Simulation summary

Within DFT-PBEsol, Na2AgSn (F-43m) is found to have a C44 of 23.80 GPa, a Poisson's ratio (Voigt–Reuss–Hill average) of 0.307, a speed of sound (longitudinal, polycrystalline) of 3.339 km s⁻¹, an aggregate shear-wave velocity VS of 1.762 km s⁻¹ and a θD^el of 210.2 K.

Within DFT (r2SCAN), BaSrAgGe (F-43m) is found to have a volume of 31.0 Å3/atom.

ZrSnS4 (Pmn21) was studied in r²SCAN+rVV10, where its calculated direct band gap deformation potential ∂Eg,dir/∂ln V equals 3.28 eV and its B equals 26.5 GPa.

Cu3AgZn2Si2Te8 (C2) (+1% biaxial strain parallel to (010)) was studied in PET-OMAD-S (machine-learned potential), where its E_strained − E_unstrained equals 0.984 meV atom⁻¹ and its average in-plane normal stress (+ tensile, − compressive) equals 0.583 GPa.

TlInUCl6 (P-31c) was studied in r²SCAN+U, where its ΔE_hull equals 76 meV atom⁻¹ and its calculated density equals 4.01 g/cm^3.

TlPuGe2Br8 (P-1) was studied in hybrid DFT (HSE06), where its calculated band gap equals 2.70 eV.

The 189Os Mössbauer spectrum of SrOsO3 (C2/m) was studied in DFT (r2SCAN), where its Os Mössbauer isomer shift with respect to the ¹⁸⁹Ir source equals -1.47 mm/s.

Ba2CuO3 (Immm) (under biaxial strain of +3.6% in the (001) plane, other dimensions fixed) was studied in DFT-PBEsol, where its reflectance at 589 nm equals 14.50 %, its refractive index n (λ = 589 nm) equals 2.142, its extinction coefficient at 589 nm equals 0.387, its refractive index n (λ = 193 nm) equals 2.185 and its extinction coefficient at 193 nm equals 0.810.

Within PBEsol+DMFT, a neutral native Sr interstitial in SrPdF6 (R-3) (32 atoms per supercell) is found to have a maximum PM-phase persistent d-shell moment of 1.812 Bohr magnetons and a largest equal-time local magnetic moment of any d shell of 1.858 Bohr magnetons.

Sr2Mn2O5 (Pbam) was studied in r²SCAN+U+rVV10, where its K0 equals 125 GPa.

Within DFT (r2SCAN), ScNbMo4 (F-43m) is found to have a stiffness matrix element C11 of 274 GPa, a stiffness matrix element C12 of 163 GPa and a stiffness matrix element C44 of 77.3 GPa.

Within HSE06+D3(BJ), neutral antisite Zr on the Re sublattice in ZrReSe4 (P-1) (36 atoms per supercell) is found to have an average DOS within approximately ±0.4 eV of the Fermi level of 0.259 states/eV per atom.

A neutral Th vacancy in Th8Tc3Te4S (R-3m) (site 18h at 0.16 0.84 0.1, Th-rich) was studied in r²SCAN+rVV10, where its formation energy without structural relaxation equals 3.45 eV and its net moment change equals 0.0 Bohr magnetons.

La6Al2O (Fm-3m) was studied in TM, where its average DOS within approximately ±0.2 eV of the Fermi level equals 0.952 states/eV per atom.

Within DFT (r2SCAN), a neutral Ni vacancy defect in Ni7Ge (Fm-3m) (Wyckoff 24d, x = 0, y = 0.25, z = 0.25, nickel-rich growth) is found to have a formation energy without structural relaxation of 1.39 eV and a net moment change of -0.8 Bohr magnetons.

Mobile electrons in rocksalt HoBi was studied in hybrid DFT (HSE06), where its thermoelectric power (TEP) at 900 K with doping of 1e+18 per cubic centimetre equals -14 μV K⁻¹, its thermoelectric power (TEP) at 900 K with doping of 1e+19 per cubic centimetre equals -14 μV K⁻¹, its thermoelectric power (TEP) at 900 K with doping of 1e+20 per cubic centimetre equals -15 μV K⁻¹ and its thermoelectric power (TEP) at 900 K with doping of 1e+21 per cubic centimetre equals -24 μV K⁻¹.

ordered W0.25Mo0.75Te0.5Se1.5 (P3m1) (calculated at 600 K) was studied in r²SCAN+rVV10, where its median phonon MFP for thermal transport equals 55 nm, its v_median of heat-carrying phonons equals 2.6 km s⁻¹ and its median relaxation time τ of the heat carriers equals 17 ps.

Within DFT (r2SCAN), GaAlBP3 (C2221) is found to have a calculated density of 3.250 g/cm^3, an avg. NN distance rNN of 2.128 Å, a lattice parameter a of 5.205 Å, a b-axis length of 15.37 Å, a c-axis lattice parameter of 5.122 Å and an average distance from the P site to the atoms in its nearest-neighbour shell of 2.022 Å.

Within DFT (r2SCAN), ordered CuSe0.5S0.5 (P-4m2) is found to have a calculated density of 5.32 g/cm^3, a formation energy ΔEcp relative to the most competing phases of 16 meV atom⁻¹, a cohesive energy per atom of 3.55 eV per atom and a density of states at the Fermi level of 0.82 per eV per atom.

Zn2Fe3RhO8 (R-3m) was studied in r²SCAN+U and HSE06, where its ωLO,max equals 654 cm⁻¹.

Within r²SCAN+rVV10 with HSE06 band edges, Te on Cd's site in MgCdTe2 (P3m1) is found to have a (+2/+1) CTL above the VBM of 0.25 eV, a (+2/+1) CTL below the CBM of 1.97 eV, a (+1/0) CTL above the VBM of 0.64 eV, a donor ionization energy (+1/0) of 1.58 eV, an acceptor ionization energy (0/-1) of 1.58 eV and a (0/-1) CTL below the CBM of 0.64 eV.

ScNi2Ge3 (I4/mmm) was studied in DFT (r2SCAN), where its avg. Bader vol. (Sc) equals 11.5 Å³, its avg. Bader vol. (Ni) equals 14.2 Å³ and its avg. Bader vol. (Ge) equals 17.7 Å³.

Within r²SCAN+U, K3Cr(OH)6 (R-3c) is found to have a potassium electric field gradient (Vzz) of 2.81 ×10²¹ V/m², an asymmetry parameter η of the K EFG tensor of 0.56, a K NQCC (absolute value) of 4.09 MHz, a highest nuclear quadrupole resonance frequency of potassium of 2.15 MHz, a chromium electric field gradient (Vzz) of -0.006 ×10²¹ V/m² and an asymmetry parameter η of the Cr EFG tensor of 0.00.

Within DFT (r2SCAN), CuAu-ordered In0.5Ga0.5P (P-4m2) (calculated at 300 K) is found to have a median phonon MFP for thermal transport of 500 nm, a v_median of heat-carrying phonons of 2.5 km s⁻¹ and a median relaxation time τ of the heat carriers of 190 ps.

crawfordite (Na3Sr(CO3)(PO4)) was studied in DFT (r2SCAN) (remark: signs depend on the cell's orientation), where its d23 (SHG) equals -0.32 pm/V, its d22 (SHG) equals 0.27 pm/V, its d16 (SHG) equals -0.14 pm/V and its d14 (SHG) equals -0.03 pm/V.

Within DFT (r2SCAN), Ca2Sn (P-62m) is found to have an enthalpy of formation of -0.74 eV per atom.

Within r²SCAN + spin-orbit coupling, holes in BN (P63/mmc) is found to have a peak thermoelectric power factor per relaxation time at 300 K of 8.7 ×10¹⁰ W/(m K² s), a peak thermoelectric power factor per relaxation time at 600 K of 25 ×10¹⁰ W/(m K² s) and a peak thermoelectric power factor per relaxation time at 900 K of 47 ×10¹⁰ W/(m K² s).

Within DFT (r2SCAN), Na3Cr2H9 (P-3m1) is found to have an avg. Bader vol. (Na) of 9.3 Å³, an avg. Bader vol. (Cr) of 11.3 Å³ and an avg. Bader vol. (H) of 10.7 Å³.

Within DFT (r2SCAN), Sr2Ni2Zn3 (C2/m) is found to have an unscreened Drude ħω_p of 4.04 eV, a lowest of the three principal unscreened plasma energies of 3.00 eV, a lowest plasmon energy of 10.84 eV, a plasmonic FOM (−Re ε/Im ε) at 633 nm of 0.41, an opaque-surface solar absorptance α_sol of 38 % and a daylight transmission at 10 nm thickness of 37 %.

Within r²SCAN + spin-orbit coupling, holes in Ag2InAlO4 (P-3m1) (remark: The undoped crystal's own electrons and holes change the coefficient by 10 μV/K or more up to 10¹⁸ per cm³ at 900 K, and the second set's often at heavier doping and lower temperature too. Those values hang on the gap, and on giving electrons and holes the same relaxation time. r2SCAN usually makes a gap too narrow. HSE06 gives these bands a gap of 2.03 eV) is found to have a thermoelectric power (TEP) at 900 K with doping of 1e+18 per cubic centimetre of 581 μV K⁻¹, a thermoelectric power (TEP) at 900 K with doping of 1e+19 per cubic centimetre of 655 μV K⁻¹, a thermoelectric power (TEP) at 900 K with doping of 1e+20 per cubic centimetre of 460 μV K⁻¹ and a thermoelectric power (TEP) at 900 K with doping of 1e+21 per cubic centimetre of 260 μV K⁻¹.

Within HSE06 + spin-orbit coupling, mobile electrons in RbAuTe (Pmma) is found to have a thermoelectric power (TEP) at 600 K with doping of 1e+18 per cubic centimetre of -487 μV K⁻¹, a thermoelectric power (TEP) at 600 K with doping of 1e+19 per cubic centimetre of -291 μV K⁻¹ and a thermoelectric power (TEP) at 600 K with doping of 1e+20 per cubic centimetre of -116 μV K⁻¹.

Fe2N (P-1) was studied in DFT (r2SCAN), where its stiffness matrix element C45 equals -2.0 GPa, its stiffness matrix element C46 equals 6.2 GPa and its stiffness matrix element C56 equals 10.8 GPa.